DFT results

crystal  symmetry  method  result
cubic TiFe4Sn  F-43m  r2SCAN  mean Bader effective charge Q_B of Ti 1.27 e; mean Bader effective charge Q_B of Fe -0.29 e; mean Bader effective charge Q_B of Sn -0.11 e
tetragonal spinel CuMn2O4  -  r2SCAN+U  mean Bader effective charge Q_B of Cu 1.06 e; mean Bader effective charge Q_B of Mn 1.83 e; mean Bader effective charge Q_B of O -1.18 e
Na3YSc2S6  C2/m  r2SCAN  mean Bader effective charge Q_B of Na 0.86 e; mean Bader effective charge Q_B of Y 2.02 e; mean Bader effective charge Q_B of Sc 1.90 e; mean Bader effective charge Q_B of S -1.40 e
monoclinic CsNiS  C2/m  r2SCAN+rVV10  mean Bader effective charge Q_B of Cs 0.74 e; mean Bader effective charge Q_B of Ni 0.25 e; mean Bader effective charge Q_B of S -0.99 e
monoclinic Ca2Co3Ge5  C2/c  r2SCAN  mean Bader effective charge Q_B of Ca 1.36 e; mean Bader effective charge Q_B of Co -0.32 e; mean Bader effective charge Q_B of Ge -0.35 e
defect chalcopyrite ZnIn2Se4  -  r2SCAN+rVV10  mean Bader effective charge Q_B of Zn 0.80 e; mean Bader effective charge Q_B of In 1.12 e; mean Bader effective charge Q_B of Se -0.76 e
Sc3Zr2Ag3  Immm  r2SCAN  mean Bader effective charge Q_B of Sc 1.48 e; mean Bader effective charge Q_B of Zr 0.07 e; mean Bader effective charge Q_B of Ag -1.53 e
orthorhombic FrRbAs3  Fmmm  r2SCAN+rVV10  mean Bader effective charge Q_B of Fr 0.75 e; mean Bader effective charge Q_B of Rb 0.77 e; mean Bader effective charge Q_B of As -0.51 e